Simulation summary

r2SCAN+DMFT at 600 K with a fixed double counting, paramagnetic gives Y2Co3Ru (space group R-3m) (double counting: fixed, bands: r2scan, kelvin: 600) a paramagnet's gap by DMFT of 0.0 eV, a paramagnet's largest lasting local moment along one axis by DMFT of 0.40 μB and a largest instantaneous local moment along one axis by DMFT of 1.49 μB. r2SCAN+rVV10 predicts that P63/mcm Sc5Si3(10-10) on Im-3m W(100), fit 3 has a work of separation of 4.57 J/m², a shortest distance across of 2.53 Å and a contact potential of -1.04 eV. DFT (r2SCAN) gives cubic IrPdZnGa (space group F-43m) a calculated band gap of 0.00 eV. HSE06 + SOC predicts that holes in Ba3WO6 (space group Fm-3m) has a Seebeck coefficient at 900 K (doping 1e+18 per cm³) of 908 μV/K, a Seebeck coefficient at 900 K (doping 1e+19 per cm³) of 710 μV/K, a Seebeck coefficient at 900 K (doping 1e+20 per cm³) of 511 μV/K and a Seebeck coefficient at 900 K (doping 1e+21 per cm³) of 312 μV/K. hybrid DFT (HSE06) predicts that the tetragonal SrSnS2F (100) surface (space group P4/nmm) (t_film = 7.8 Å) has a calculated smallest direct gap of 1.881 eV. r2SCAN+rVV10 with HSE06 band edges gives Na on the Dy site (NaDy) in rhombohedral NaDySe2 (space group R-3m) (remark: further charges may be stable; 4f levels left out) a transition level above valence band (-1/-2) of 0.62 eV and a transition level below conduction band (-1/-2) of 1.99 eV. DFT (r2SCAN) gives monoclinic TaAlGe (space group C2/c) a plasma frequency of 4.42 eV, a rms Fermi velocity of 6.37 ×10⁵ m/s, a resistivity times mean free path of 17.1 ×10⁻¹⁶ Ω m², a lowest plasma frequency of 4.32 eV, a highest plasma frequency of 4.54 eV and a resistivity times mean free path along best axis of 16.6 ×10⁻¹⁶ Ω m². r2SCAN + SOC gives Co2Ir (space group Pnma) a magnetic anisotropy field of 1.3 T, a magnetic hardness parameter of 0.65, a bound on the energy product of 456 kJ/m³ and a spin magnetisation of 1.51 T. r2SCAN+U+rVV10 gives rhombohedral MnZrCl6 (space group R-3) a volume of 23.9 Å³/atom. PET-MAD-S 1.6 (machine-learned potential) gives CsRbCd2P2 (space group P4mm) (remark: without LO-TO splitting) a top optical phonon of 238 cm-1. hybrid DFT (HSE06) gives FeSb2O4 (space group P42/mbc) an energy of formation of -1.38 eV/atom. DFT (r2SCAN) predicts that rhombohedral Ca3Ni2PdPt6 (space group R-3m) has a calculated band gap with spin-orbit coupling of 0.00 eV. r2SCAN with HSE06 band edges predicts that ScSn2 on β-Ga2O3(001) (remark: this method failed its lab check) has an electron barrier of -0.11 eV and a hole barrier of 4.30 eV. Experiment gives Fe2Al4Si5O18 (Cccm) a refractive index of 1.57 (sekaninaite, orthorhombic, at 589 nm). r2SCAN+U shifted to the HSE06 gap predicts that Fe-cordierite (Fe2Al4Si5O18) has a refractive index at long wavelengths of 1.55, an electronic permittivity of 2.40, a refractive index at 589 nm of 1.56, a birefringence at long wavelengths of 0.018, a birefringence at 589 nm of 0.019 and a Abbe number of 65. PET-OMAD-S (machine-learned potential) gives orthorhombic Lu2Zn3Si (space group Fmmm) an energy of formation of -0.47 eV/atom. r2SCAN+U gives monoclinic CuHg(SeO3)2 (space group P2_1/c) an energy above hull of 0.0 meV/atom, a density of 5.81 g/cm³ and a formation energy with spin-orbit coupling of -0.832 eV/atom. DFT-PBEsol gives monoclinic Li3NbS2Se2 (space group Cc) (Cc chemical order, 67% hetero-pairs) an energy of formation of -1.04 eV/atom. DFT (r2SCAN) predicts that rhombohedral PdPtF6 (space group R-3) (T = 300 K) has a lattice thermal conductivity within one 100 nm grain (a) of 5.7 W/(m K), a lattice thermal conductivity within one 100 nm grain (b) of 5.7 W/(m K) and a lattice thermal conductivity within one 100 nm grain (c) of 8.0 W/(m K). r2SCAN+U predicts that Mn3V2O8 (space group Cmce) (at 600 K) has a lattice thermal conductivity (a) of 2.2 W/(m K), a lattice thermal conductivity (b) of 2.0 W/(m K) and a lattice thermal conductivity (c) of 2.5 W/(m K). SOGGA predicts that Ba2Mg2Al (space group C2/m) has a density of states within about 0.4 eV of the Fermi level of 0.793 states/eV per atom. hybrid DFT (HSE06) predicts that Ba3As14 (space group P21/c) has a calculated band gap of 1.76 eV. r2SCAN+rVV10 gives tetragonal AgAlGeTe4 (space group I-4) a shear modulus of 18 GPa and a Young's modulus of 46 GPa. r2SCAN+rVV10 predicts that a cubic BeSe (110)/trigonal ZrSe2 (0001) junction has a work of separation of 0.21 J/m², a shortest distance across of 3.42 Å and an interface dipole of -0.09 eV. hybrid DFT (HSE06) predicts that BiNbO4 (space group Pnna) has a lattice thermal conductivity in its best direction at 300 K by the Boltzmann equation in HSE06 of 3.30 W/(m K).